Na2SnGeCl6 (R3), -0.5% uniaxial strain along [1-100]
functional: GLLB-SC
calculated energy band gap: 5.8 eV

LaCo (P2_1/m)
functional: HSEsol
calculated energy band gap: 0.0 eV

SrNb(BO3)2 (P-1)
functional: r2SCAN meta-GGA
single-crystal elastic constant C24: 10.0 GPa
single-crystal elastic constant C25: -11.1 GPa
single-crystal elastic constant C26: 11.6 GPa
single-crystal elastic constant C34: -1.3 GPa
single-crystal elastic constant C35: -1.4 GPa
single-crystal elastic constant C36: -2.9 GPa

Ti2WMoC4 (R3m)
functional: PET-OMat-S (machine-learned potential)
enthalpy of formation: -0.4 eV per atom

Mg2CdSe3 (Cc)
functional: r2SCAN+rVV10 and r2SCAN
peak center of the strongest Raman line: 59 cm^-1
percent of the area under the Raman spectrum due to the strongest band: 29
scattering efficiency of the strongest Raman-active phonon: 88 ×10⁻⁹ per cm per sr
spectrally integrated Raman efficiency (all bands): 310 ×10⁻⁹ per cm per sr
average electronic permittivity εel: 4.83

C4H8F4O2Te (C2/c)
functional: r2SCAN+rVV10
energy above hull (E_hull): 214 meV/atom
E_coh per atom: 4.09 eV per atom
crystal density: 2.72 g cm⁻³
formation enthalpy with spin-orbit coupling: -0.858 eV per atom

Zn2SnTe2Se2 (P2)
functional: r2SCAN meta-GGA
maximum zone-centre phonon frequency ω_max of the modelled cell: 214.8 cm^-1
E_mix (ref. Zn2SnSe4 and Zn2SnTe4, both P-42m): 17.38 meV/atom

RbInOSe (Pmc21)
functional: r2SCAN+rVV10
electron mass parallel to the a-axis: 0.22 m0
electron mass parallel to the b-axis: 0.35 m0
electron effective mass along the c axis: 0.40 m0

InCu7O4 (C2/m)
functional: r2SCAN meta-GGA
a-axis lattice constant: 6.383 Å
unit-cell edge length b: 5.996 Å
lattice parameter c: 9.062 Å
crystal density: 6.064 g cm⁻³
nearest-neighbor distance averaged over all atoms: 1.890 Å
β (conventional cell): 100.0 degrees

cubic BaRuO3
functional: DFT-LDA
remark: doubtful
average DOS within approximately ±0.2 eV of the Fermi level: 0.805 states/eV per atom
largest local spin magnetic moment μ_spin: 0.443 μB

La4NiGa (C2/c)
functional: r2SCAN meta-GGA
unscreened Drude ħω_p: 2.30 eV
lowest principal unscreened plasma frequency: 2.11 eV
lowest plasmon energy: 11.22 eV
localized surface plasmon resonance quality factor −ε1/ε2 at 633 nm: 0.36
αs (opaque sample): 36 %
luminous transmittance T_lum for a 10 nm thin film: 23 %

HfCrB2 (Amm2)
functional: r2SCAN meta-GGA
volume per atom: 10 Å^3/atom

MnVCl4I2 (C2/m)
functional: r2SCAN+rVV10
average nearest-neighbor distance at the 4-coordinate Mn site: 2.432 Å

thiospinel CuTi2S4 (Fd-3m)
functional: r2SCAN+rVV10
enthalpy of formation: -1.4 eV per atom

Ce2Th3PaP6 (C2/m)
functional: HSE06 hybrid DFT
calculated energy band gap: 0.0 eV

Fe2Ni3 (C2/m)
functional: r2SCAN meta-GGA
electron occupation of the 3d subshell per iron atom: 6.7
band center ε_3d − EF of occupied Fe states: -3.29 eV
electron occupation of the 3d subshell per nickel atom: 8.8
band center ε_3d − EF of occupied Ni states: -2.37 eV